Computed values

Pb2ScBiO6 in Fm-3m, on the lattice of Ba2ScBiO6 by DFT-PBEsol (remark: doubtful) => harmonic average of the effective mass of holes over crystal directions 1.592 mₑ
K3NpO4 in P2/c by DFT-r2SCAN => effective mass of holes in the c direction 7.9 mₑ
fluorite-type strontium fluoride, neutral F vacancy (VF), q = 0, unpaired electrons: 1 by DFT-HSE06 (remark: not checked against measurements) => formation energy relative to ½ F2(g) 6.77 eV
Ag2BeSiTe4 in I-4, holes in the valence band by r²SCAN + SOC => S (300 K, doping 1e+18 cm⁻³) 375 uV/K, S (300 K, doping 1e+19 cm⁻³) 199 uV/K, S (300 K, doping 1e+20 cm⁻³) 94 uV/K, S (300 K, doping 1e+21 cm⁻³) 40 uV/K
Bi2GeO5 in Cmc2_1 by DFT-r2SCAN => wavenumber of the most intense Raman band 97 cm⁻¹, % of total integrated Raman intensity in the dominant peak 23, Raman scattering efficiency of the most intense mode 290 ×10⁻⁹ per cm per sr, summed Raman efficiency ΣS_i (all peaks) 1200 ×10⁻⁹ per cm per sr, mean optical dielectric constant 4.83
Bi2Ni9Zn in P4/mmm, cell parameters taken from Ni9ZnSb2 by DFT-r2SCAN => mean distance to the closest neighbouring atom 2.510 Å, Bi-site bond length averaged over the 12 nearest neighbours 2.618 Å
PdPt3Sr4 in Pmm2 by DFT-r2SCAN => Vzz(Pd) 7.47 ×10²¹ V/m², electric field gradient asymmetry η at the palladium nucleus 0.39, magnitude of the Pd quadrupole coupling constant 119 MHz, highest ν_NQR(Pd) 34.8 MHz
O5V2Zr in C2/c, double counting: following, bands: r2scan, kelvin: 600 by r²SCAN+DMFT at 600 K => magnetic-ion share of the DMFT DOS at the gap edge where that share is smaller (0 if gapless or if a wide band sets the gap) 86 %
NbSe4Y in C2/c by DFT-PBEsol => electronic density of states near the Fermi level (within about 0.4 eV) 0.178 states/eV per atom
C22H12MnO8 in P-1 by r²SCAN+rVV10 => compression modulus 38 GPa
Hf4Fe3Zn in P4/mmm by DFT-r2SCAN => net spin moment with SOC 0.65 μB per formula unit
CuRhS4V in Imma by DFT-r2SCAN => average partial charge on copper by Bader partitioning 0.62 e, average partial charge on rhodium by Bader partitioning 0.61 e, average partial charge on vanadium by Bader partitioning 1.57 e, average partial charge on sulfur by Bader partitioning -0.70 e
Cu5Ge2Se7 in C2 by DFT-r2SCAN => shear modulus 28.1 GPa, E 74.5 GPa, Poisson's ratio σ 0.32, density 5.67 g/cm³, modulus of hydrostatic compression 70.3 GPa, elastic anisotropy (universal index) 0.81
olivine-type Mg2S4Sn by r²SCAN + SOC => band gap Eg including spin-orbit coupling (r2SCAN) 2.65 eV [lab value: band gap = 2.05 eV (orthorhombic, approximate)]
Pd3Zn3Si in R-3m by DFT-r2SCAN => shear modulus 36.3 GPa, E 100 GPa, Poisson's ratio σ 0.38, density 8.51 g/cm³, modulus of hydrostatic compression 142 GPa, elastic anisotropy (universal index) 6.6
amorphous Ta55Ba19Ge15Si11 oxide by DFT-r2SCAN (remark: a learned potential made the glass) => dielectric constant κ (static) 13.330
InNNi3 in Pm-3m, Sc replacing In (ScIn), 1 in every 8 substituted by DFT-r2SCAN => unit cell dimension a 3.837 Å, ⟨dNN⟩ (dopant site, 12-fold coordination) 2.709 Å, relative change in mean atomic volume -0.027 %
CoAuS2 in P2/c by DFT-r2SCAN => compression modulus 116 GPa
Cu2GeMgTe4 in I-42m by r²SCAN+rVV10 => cell volume per atom 28 Å3/atom
C36H22F10 in P-1 by r²SCAN+rVV10 => density-of-states mass of conduction electrons 2.5 mₑ, effective density of states at the conduction band edge at 300 K 1e+20 per cm³, splitting between the lowest and second-lowest conduction bands 0.25 eV, effective hole mass 5.5 mₑ, DOS effective mass m*_DOS (holes) 7.4 mₑ, effective density of states in the valence band at 300 K 5e+20 per cm³
Cr2Se4Ti in C2/m by DFT-r2SCAN => elastic stiffness constant C44 46.2 GPa, elastic stiffness constant C55 45.1 GPa, elastic stiffness constant C66 44.0 GPa, elastic stiffness constant C15 -4.4 GPa, elastic stiffness constant C25 3.4 GPa, elastic stiffness constant C35 12.9 GPa
C10H12Nd2O14 in P-1 by r²SCAN+rVV10 => density-of-states mass of conduction electrons 18 mₑ, effective density of states at the conduction band edge at 300 K 2e+21 per cm³, splitting between the lowest and second-lowest conduction bands 0.96 eV, effective hole mass 5.9 mₑ, DOS effective mass m*_DOS (holes) 7.3 mₑ, effective density of states in the valence band at 300 K 5e+20 per cm³
Ga1.25Rh0.75Se3 in Cc, random alloy by DFT-r2SCAN (remark: The cell didn't keep the structure that is given, since its atoms moved up to 0.9 Å from their sites, so its values are those of a distorted form) => avg. interatomic distance for bonded Ga–Se pairs 2.43 Å, avg. interatomic distance for bonded Rh–Se pairs 2.41 Å
C3H4N6O in P2_1/c by r²SCAN+rVV10 => band gap pressure coefficient -45.1 meV/GPa, computed band gap volume deformation potential 0.70 eV, computed direct band gap deformation potential ∂Eg,dir/∂ln V 0.55 eV, modulus of hydrostatic compression 15.5 GPa